Calculated properties

Crystal; Theory; Remark; Work of separation [J/m²]
Al(111)/ZnCO₃(101̄4) interface; r²SCAN+rVV10; this method failed a lab check: work of separation; 0.395